Simulation summary

BaBi2Ga2O7 (C2) / r²SCAN / switching energy barrier ΔE (upper limit) 77.7 meV/atom / upper limit on the depth of the polar energy well 77.7 meV/atom / intrinsic coercive field E_c (upper bound) 122 MV/cm / excess energy of the non-polar reference phase over the polar crystal 77.7 meV/atom
Gd3Lu13O24 (C2) / r²SCAN / switching energy barrier ΔE (upper limit) 182 meV/atom / upper limit on the depth of the polar energy well 182 meV/atom / intrinsic coercive field E_c (upper bound) 65.6 MV/cm / excess energy of the non-polar reference phase over the polar crystal 182 meV/atom
K2SrCdSb2 (Pmc2_1) / r2SCAN+rVV10 / switching energy barrier ΔE (upper limit) 100 meV/atom / upper limit on the depth of the polar energy well 58.9 meV/atom / intrinsic coercive field E_c (upper bound) 24.3 MV/cm / excess energy of the non-polar reference phase over the polar crystal 100 meV/atom
BiTeO4 (C2) / r²SCAN / switching energy barrier ΔE (upper limit) 125 meV/atom / upper limit on the depth of the polar energy well 125 meV/atom / intrinsic coercive field E_c (upper bound) 77.8 MV/cm / excess energy of the non-polar reference phase over the polar crystal 125 meV/atom